Compound; Space group; Functional; Remark; Result
Na2InNbS4; I-42m; r2SCAN+rVV10; -; unit-cell volume (Z = 2) 379.7 Å³
Y4MgZn; P4/mmm; LDA; -; "unit-cell volume 152.9 Å³; number of formula units Z 1"
Li2ScInO4; I-4m2; PBEsol; -; "unit-cell volume 167.5 Å³; number of atoms in the cell 16"
GeCl2F3I; Cmce; LDA; doubtful: it relaxed to a cell whose proportions differ from the given one's by over 8%; unit-cell volume (56 atoms) 1116 Å³